{"formula": "HNa3Se2", "sg": "R3c, no. 161", "xc": "r2SCAN", "energy of formation [eV/atom]": -0.95}
{"formula": "Na2MgMnSe4", "sg": "P21/m", "xc": "r2SCAN", "remark": "the magnetic order is undecided", "net moment [μB/atom]": 0.39}
{"formula": "TaNbGe", "sg": "P3m1", "xc": "PBEsol", "phonon-limited resistivity at 300 K [μΩ cm]": 27.7}
{"formula": "delafossite CuAlO2", "sg": "R-3m", "xc": "PBEsol", "remark": "doubtful", "lattice thermal conductivity along the c axis at 300 K [W/(m K)]": 70.92, "experimental value": "thermal conductivity = 3.5 W/(m K) (delafossite, 298 K, bulk material)"}